According to r2SCAN meta-GGA, cubic ZnNiY₄ in No. 216 has a zz component of the Ni electric-field-gradient tensor in its principal axis system of 7.77 ×10²¹ V/m², a (Vxx − Vyy)/Vzz at the Ni site of 0.00, a magnitude of the Ni quadrupole coupling constant of 30.5 MHz, a max. NQR freq. (Ni) of 15.2 MHz, a zz component of the Zn electric-field-gradient tensor in its principal axis system of 0.86 ×10²¹ V/m² and a (Vxx − Vyy)/Vzz at the Zn site of 0.00.
According to r2SCAN meta-GGA, tetragonal Ru₂VTa₃ in No. 123 has a zz component of the V electric-field-gradient tensor in its principal axis system of 4.93 ×10²¹ V/m², a (Vxx − Vyy)/Vzz at the V site of 0.00, a magnitude of the V quadrupole coupling constant of 6.20 MHz, a max. NQR freq. (V) of 1.33 MHz, a zz component of the Ru electric-field-gradient tensor in its principal axis system of -4.19 ×10²¹ V/m² and a (Vxx − Vyy)/Vzz at the Ru site of 0.00.
According to r2SCAN meta-GGA, monoclinic YEuGe₂O₇ in No. 5 has a zz component of the Y electric-field-gradient tensor in its principal axis system of 7.84 ×10²¹ V/m², a (Vxx − Vyy)/Vzz at the Y site of 0.78, a zz component of the Ge electric-field-gradient tensor in its principal axis system of 6.08 ×10²¹ V/m², a (Vxx − Vyy)/Vzz at the Ge site of 0.16, a magnitude of the Ge quadrupole coupling constant of 28.8 MHz and a max. NQR freq. (Ge) of 4.79 MHz.
At the r2SCAN meta-GGA level, tetragonal CuRuYGe₂ in No. 119 shows a zz component of the Cu electric-field-gradient tensor in its principal axis system of 1.94 ×10²¹ V/m², a (Vxx − Vyy)/Vzz at the Cu site of 0.02, a magnitude of the Cu quadrupole coupling constant of 10.3 MHz, a max. NQR freq. (Cu) of 5.17 MHz, a zz component of the Ge electric-field-gradient tensor in its principal axis system of -6.84 ×10²¹ V/m² and a (Vxx − Vyy)/Vzz at the Ge site of 0.52.